Computed values

cubic Ge(110) on β-SiB3(110); r2SCAN+rVV10; work of separation: 2.42 J/m²; shortest distance across: 2.03 Å; interface dipole: 0.45 eV
cubic CdS(110) on tetragonal InGaAs2(100) [zincblende (110)]; r2SCAN+rVV10; work of separation: 1.30 J/m²; shortest distance across: 2.54 Å; interface dipole: 0.312 eV
hexagonal ZrNi3(10-10) on orthorhombic ZnGeN2(100); r2SCAN+rVV10 (remark: this method failed a lab check: work of separation); work of separation: 3.26 J/m²
R-3m Bi2Se3(0001) on R-3m Ge4As2Te7(0001); r2SCAN+rVV10; work of separation: 0.327 J/m²; shortest distance across: 3.74 Å
fluorite-type NiSi2(110) on B20 PdGa(100); r2SCAN+rVV10; work of separation: 1.95 J/m²; shortest distance across: 2.30 Å; contact potential: 0.119 eV
P-3m1 PtSe2(0001) on Fm-3m SrTe(100); r2SCAN+rVV10 (remark: this method failed a lab check: work of separation); work of separation: 0.39 J/m²
C2/m As2Te3(001) on I-42d AgInTe2(110); r2SCAN+rVV10; work of separation: 0.30 J/m²; shortest distance across: 2.87 Å; interface dipole: -0.19 eV
C2/c Bi2Se3O10(100) on P21/c ZnAs2(100); r2SCAN+rVV10; work of separation: 0.32 J/m²; shortest distance across: 2.08 Å; interface dipole: 0.11 eV
cubic AlP(110) on cubic CeO2(110); r2SCAN+rVV10; work of separation: 2.03 J/m²; shortest distance across: 1.79 Å; interface dipole: 2.40 eV
fcc Pd(100) on CsCl-type NdHg(100), lattice match 3; r2SCAN+rVV10; work of separation: 4.45 J/m²; shortest distance across: 2.86 Å; contact potential: 1.99 eV
Cu(001) coating on TiSi-ended Ti5Si3(0001); r2SCAN+rVV10; work of separation: 3.18 J/m²; work of adhesion (at most twice the metal's surface energy): 3.18 J/m²; contact angle: 55 degrees; spacing: 1.68 Å
P-3m1 SrMg2N2(10-11) on Pna21 ZnSiN2(010); r2SCAN+rVV10; work of separation: 1.93 J/m²; shortest distance across: 1.71 Å; interface dipole: -2.23 eV
tetragonal Ba2HfS4(001) on cubic AlAs(100); r2SCAN+rVV10; work of separation: 0.767 J/m²; shortest distance across: 2.28 Å; interface dipole: -2.52 eV
rock-salt HoS(100) on cubic Ni3Ge(100); r2SCAN+rVV10; work of separation: 3.05 J/m²; shortest distance across: 2.30 Å; contact potential: -2.68 eV
B2 TiRe(100) on hexagonal WC(10-10), lattice match 3; r2SCAN+rVV10; work of separation: 6.23 J/m²; shortest distance across: 1.99 Å; contact potential: -0.882 eV
Cu(111) on MgO(110) (rock salt structure); r2SCAN+rVV10 (remark: this method failed a lab check: a work of adhesion's change between two substrates); work of separation: 1.76 J/m²; work of adhesion (at most twice the metal's surface energy): 1.76 J/m²; contact angle: 92.8 degrees [expt.: Cu on MgO: work of adhesion 1.92 J/m² ((100) face, 298 K, solid Cu film, assumes film roughness factor 1.14, adsorption calorimetry)]